First-principles data

FeSb (Pmma), 121Sb Mössbauer spectrum by r²SCAN+rVV10 => ⟨δ⟩ relative to InSb -2.36 mm/s
Hf2TiPd4Sb4 (I-42m), 121Sb Mössbauer spectrum by DFT (r2SCAN) => ⟨δ⟩ relative to InSb 1.79 mm/s
orthorhombic Na<sub>3</sub>BaSr<sub>2</sub>Sb<sub>3</sub> (Amm2), 121Sb Mössbauer parameters by r²SCAN+rVV10 => ⟨δ⟩ relative to InSb 1.38 mm/s
hexagonal K<sub>3</sub>Sr<sub>3</sub>GaSb<sub>4</sub> (P6<sub>3</sub>mc), 121Sb Mössbauer parameters by r²SCAN+rVV10 => ⟨δ⟩ relative to InSb 1.03 mm/s